Simulation summary

According to MS-PBEl, La$_{4}$MgCaS$_{6}$ (#10) has a cell volume (Z = 1) of 289.7 Å³ and a volume per atom of 24.14 Å³.
At the PBEsol level, Ni$_{2}$CaSi$_{2}$ (#139) shows a unit cell volume of 149.2 Å³ and a number of formula units Z of 2.
According to PBEsol, HfTiSb (P-62m) has a unit cell volume (9 atoms) of 176.6 Å³.
According to r2SCAN, VTa$_{3}$C$_{2}$P$_{2}$ (#164) has a unit cell volume of 206.3 Å³ and a number of formula units Z of 2.
At the PBEsol level, MoFr$_{2}$OCl$_{5}$ (#107) shows a cell volume V of 546.9 Å³ and a number of atoms in the cell of 18.
At the PET-OMat-S+D3(BJ) (machine-learned potential) level, Sr2CrNbO6 (C2/m) (remark: not the ground state) shows a volume of the conventional unit cell (Z = 2) of 250.7 Å³.
According to PBE, Sn$_{3}$HfO$_{8}$ (#10) has a unit-cell volume of 151.8 Å³ and a number of atoms in the cell of 12.
According to r²SCAN+rVV10, Ru$_{6}$TaHf$_{2}$Sc$_{3}$ (#65) has a cell volume V of 389.6 Å³ and a number of atoms in the cell of 24.
At the PET-MAD-S 1.6 (machine-learned potential) level, TaBiSe$_{4}$ (#141) shows a volume of the conventional unit cell of 1262 Å³, a number of formula units Z of 4 and a volume per atom of 52.58 Å³.
According to SevenNet-0 (machine-learned potential), chalcopyrite zinc germanium diarsenide (#122) has a cell volume V (Z = 4) of 376.7 Å³.
At the PBEsol level, Sn$_{8}$AuCu (#21) shows a unit cell volume (20 atoms) of 511.5 Å³.
At the SevenNet-l3i5+D3(BJ) (machine-learned potential) level, Sb$_{2}$Te$_{5}$ (#12) shows a unit cell volume of 463.1 Å³, a number of atoms in the cell of 14 and a volume per atom of 33.08 Å³.
According to r2SCAN, Ir$_{5}$MnMg$_{2}$B$_{2}$ (#127) has a unit cell volume (20 atoms) of 258.4 Å³.
At the HSE06 level, MoWO$_{4}$ (#2) shows a unit cell volume of 134.2 Å³ and a number of formula units Z of 2.
At the CHGNet 0.3.0 (machine-learned potential) level, brizziite (sodium metaantimonate) shows a volume of the unit cell (hexagonal axes, 30 atoms) of 407.1 Å³.
At the PBEsol level, AlGa$_{2}$CuLa (#119) shows a unit cell volume of 186.6 Å³ and a number of formula units Z of 2.